First-principles data

bismuth manganese tin oxide Bi2MnSnO6 [R3, no. 146] / r2SCAN+U / zz component of the Mn electric-field-gradient tensor in its principal axis system: 3.15 ×10²¹ V/m² / quadrupole asymmetry parameter for manganese: 0.01 / size of the Mn NMR quadrupolar coupling CQ: 25.1 MHz / highest nuclear quadrupole resonance frequency of manganese: 7.54 MHz / zz component of the Sn electric-field-gradient tensor in its principal axis system: 3.89 ×10²¹ V/m² / quadrupole asymmetry parameter for tin: 0.01
zirconium molybdenum oxide ZrMo2O8 [C2/m, no. 12], point defect F_O, site 4i at 0.39 0 0.63 / r2SCAN+rVV10 with HSE06 band edges (remark: further charges may be stable) / zero-phonon line for hole capture in charge state 0: 3.01 eV / structural relaxation energy after a defect of charge 0 captures a hole: 1.02 eV / mean energy of the phonons coupled to hole capture by a centre of charge 0: 83 meV / Huang–Rhys factor (lower bound) for hole capture in the 0 charge state: 12.3 / classical hole capture barrier (q = 0): 0.97 eV / emission peak energy for radiative hole capture in charge state 0: 1.99 eV
europium magnesium cadmium phosphide EuMgCdP2 [P3m1, no. 156] / hybrid DFT (HSE06) / theoretical direct gap Eg^dir: 1.38 eV
YRu6P4 [P-6m2] / DFT (r2SCAN) / mean atomic volume: 13.9 Å3/atom
La3Cu2Zn4 [C2/m] / DFT (r2SCAN) / elastic tensor component C44: 26.3 GPa / elastic tensor component C55: 11.6 GPa / elastic tensor component C66: 25.9 GPa / elastic tensor component C15: -0.4 GPa / elastic tensor component C25: -6.0 GPa / elastic tensor component C35: 4.0 GPa
beta-Cu2P2O7 / r2SCAN shifted to the HSE06 gap / lowest photon energy with direct absorption coefficient α_dir ≥ 1 μm⁻¹: 4.34 eV / theoretical E_onset − Eg: 0.10 eV / lowest photon energy with direct absorption coefficient α_dir ≥ 10 μm⁻¹: 4.63 eV / α_dir(589 nm): 0.00 per μm / ideal solar cell efficiency η (thickness L = 0.5 μm, direct absorption): 0.0 %
η′-Cu6Sn5 / DFT (r2SCAN) / interband part of Im ε(ω) at a photon energy of 0.5 eV: 132 / interband part of Im ε(ω) at a photon energy of 0.75 eV: 71 / interband part of Im ε(ω) at a photon energy of 1 eV: 44 / interband part of Im ε(ω) at a photon energy of 1.25 eV: 40 / interband part of Im ε(ω) at a photon energy of 1.5 eV: 40 / interband part of Im ε(ω) at a photon energy of 2 eV: 24
RuOF [P4_2/m, no. 84] / DFT (r2SCAN) / dNN(Ru–O): 1.89 Å / dNN(Ru–F): 2.12 Å